r2SCAN+rVV10 gives In3Se2 (space group R-3m, #166) a hyperbolic window width ΔE of 0.00 eV, a C* of 16, a lightness L* of 55, an a* (+ red, − green) of -9, a b* of -13 and a smallest principal plasma frequency ħω_p of 3.62 eV. DFT-r2SCAN predicts that ordered ScSe0.8S0.2 (space group R-3m, #166) has a hyperbolic window width ΔE of 0.00 eV, a C* of 40, a lightness L* of 72.6, an a* (+ red, − green) of 3, a b* of 40 and a smallest principal plasma frequency ħω_p of 2.45 eV. DFT-r2SCAN gives Cs3Au7 (space group P-1) a hyperbolic window width ΔE of 0.91 eV, a C* of 3, a lightness L* of 73, an a* (+ red, − green) of -1, a b* of 3 and a smallest principal plasma frequency ħω_p of 2.08 eV. DFT-r2SCAN gives Pt2Mn (space group I4_1/amd, #141) a hyperbolic window width ΔE of 0.00 eV, a C* of 1, a lightness L* of 82, an a* (+ red, − green) of 1, a b* of 0.0 and a smallest principal plasma frequency ħω_p of 2.08 eV.